Task: estimate the r2SCAN+D3(BJ) result for Sb8S9 (R-3m).
Answer: cell volume V (hexagonal axes, Z = 3) 1283 Å³

Q: What does DFT-LDA give for zinc-blende mercuric telluride?
A: The volume of the unit cell is 266.4 Å³, the number of atoms in the cell is 8 and the volume per atom is 33.30 Å³.

Task: estimate the MACE-MPA-0 (machine-learned potential) result for Nb4Cr (No. 12).
Answer: unit cell volume 168.8 Å³ and number of atoms in the cell 10

Q: What does r²SCAN give for AgCuC4N6 (No. 38)?
A: The cell volume is 662.8 Å³ and the number of atoms in the cell is 48.